Q: What does DFT (r2SCAN) give for hexagonal NiHfAs [P-6m2, No. 187]?
A: The E above hull is 27 meV/atom, the cohesive energy is 5.47 eV/atom, the D(EF) is 0.59 per eV per atom, the unrenormalized Sommerfeld coefficient γ0 is 4.14 mJ/(mol K²), the density ρ is 11.09 g cm⁻³ and the ΔEf with SOC is -0.837 eV/atom.

Q: What does DFT (r2SCAN) give for ThPa3O8 [R-3m]?
A: The E above hull is 14 meV/atom, the cohesive energy is 7.89 eV/atom, the D(EF) is 0.44 per eV per atom, the unrenormalized Sommerfeld coefficient γ0 is 12.6 mJ/(mol K²), the density ρ is 10.49 g cm⁻³ and the ΔEf with SOC is -3.924 eV/atom.

Task: estimate the DFT (r2SCAN) result for BaCa2Mg [P4mm].
Answer: E above hull 31 meV/atom, cohesive energy 2.00 eV/atom, D(EF) 0.92 per eV per atom, unrenormalized Sommerfeld coefficient γ0 8.68 mJ/(mol K²) and density ρ 2.36 g cm⁻³

Task: estimate the DFT (r2SCAN) result for tetragonal Co2Y5Ge [I4/mcm, No. 140].
Answer: E above hull 50 meV/atom, cohesive energy 4.56 eV/atom, D(EF) 0.59 per eV per atom, unrenormalized Sommerfeld coefficient γ0 11.12 mJ/(mol K²) and density ρ 5.54 g cm⁻³

Task: estimate the DFT (r2SCAN) result for rhombohedral RuPu3Ca4N8 [R-3m, No. 166].
Answer: E above hull 36 meV/atom, cohesive energy 5.10 eV/atom, D(EF) 0.24 per eV per atom, unrenormalized Sommerfeld coefficient γ0 9.0 mJ/(mol K²), density ρ 8.25 g cm⁻³ and ΔEf with SOC -1.238 eV/atom

Q: What does DFT (r2SCAN) give for Tl3O4 [Fd-3m]?
A: The E above hull is 34 meV/atom, the cohesive energy is 3.26 eV/atom, the D(EF) is 0.25 per eV per atom, the unrenormalized Sommerfeld coefficient γ0 is 4.06 mJ/(mol K²), the density ρ is 9.97 g cm⁻³ and the ΔEf with SOC is -0.697 eV/atom.

Task: estimate the DFT (r2SCAN) result for monoclinic Pt2Rh3Ru4 [C2/m, No. 12].
Answer: E above hull 33 meV/atom, cohesive energy 5.87 eV/atom, D(EF) 0.94 per eV per atom, unrenormalized Sommerfeld coefficient γ0 19.98 mJ/(mol K²), density ρ 14.59 g cm⁻³ and ΔEf with SOC 0.000 eV/atom

Task: estimate the DFT (r2SCAN) result for monoclinic PdCePbS3 [P21/m, No. 11].
Answer: E above hull 89 meV/atom, cohesive energy 4.54 eV/atom, D(EF) 0.43 per eV per atom, unrenormalized Sommerfeld coefficient γ0 6.12 mJ/(mol K²), density ρ 6.15 g cm⁻³ and ΔEf with SOC -1.204 eV/atom

Task: estimate the DFT (r2SCAN) result for tetragonal Ga2PdNiSr [I-4m2, No. 119].
Answer: E above hull 73 meV/atom, cohesive energy 3.79 eV/atom, D(EF) 0.60 per eV per atom, unrenormalized Sommerfeld coefficient γ0 7.10 mJ/(mol K²) and density ρ 6.78 g cm⁻³

Q: What does DFT (r2SCAN) give for monoclinic AuPt6Ni2 [C2/m, No. 12]?
A: The E above hull is 55 meV/atom, the cohesive energy is 5.24 eV/atom, the D(EF) is 0.64 per eV per atom, the unrenormalized Sommerfeld coefficient γ0 is 13.50 mJ/(mol K²), the density ρ is 18.49 g cm⁻³ and the ΔEf with SOC is -0.028 eV/atom.

Task: estimate the r2SCAN+rVV10 result for tetragonal Bi4ZnBa4 [P42/nmc, No. 137].
Answer: E above hull 93 meV/atom, cohesive energy 3.23 eV/atom, D(EF) 0.77 per eV per atom, unrenormalized Sommerfeld coefficient γ0 16.29 mJ/(mol K²), density ρ 6.55 g cm⁻³ and ΔEf with SOC -0.966 eV/atom

Task: estimate the r2SCAN+rVV10 result for orthorhombic UHg3Br6 [Pnnm, No. 58].
Answer: E above hull 68 meV/atom, cohesive energy 2.65 eV/atom, D(EF) 0.10 per eV per atom, unrenormalized Sommerfeld coefficient γ0 2.4 mJ/(mol K²), density ρ 6.21 g cm⁻³ and ΔEf with SOC -0.939 eV/atom

Task: estimate the DFT (r2SCAN) result for Y5Co5In [Cmcm].
Answer: E above hull 81 meV/atom, cohesive energy 4.40 eV/atom, D(EF) 0.54 per eV per atom, unrenormalized Sommerfeld coefficient γ0 14.1 mJ/(mol K²) and density ρ 6.27 g cm⁻³

Task: estimate the DFT (r2SCAN) result for ScIrPt2 [P4/mmm].
Answer: E above hull 34 meV/atom, cohesive energy 6.56 eV/atom, D(EF) 0.65 per eV per atom, unrenormalized Sommerfeld coefficient γ0 6.12 mJ/(mol K²), density ρ 16.86 g cm⁻³ and ΔEf with SOC -0.912 eV/atom

Task: estimate the DFT (r2SCAN) result for ZrPt9In2 [P4/mmm].
Answer: E above hull 0.0 meV/atom, cohesive energy 5.83 eV/atom, D(EF) 0.57 per eV per atom, unrenormalized Sommerfeld coefficient γ0 16.1 mJ/(mol K²), density ρ 17.74 g cm⁻³ and ΔEf with SOC -0.658 eV/atom

Q: What does DFT (r2SCAN) give for CaIrPtGe2 [P4/nmm]?
A: The E above hull is 0.0 meV/atom, the cohesive energy is 5.33 eV/atom, the D(EF) is 0.36 per eV per atom, the unrenormalized Sommerfeld coefficient γ0 is 4.25 mJ/(mol K²), the density ρ is 10.41 g cm⁻³ and the ΔEf with SOC is -0.780 eV/atom.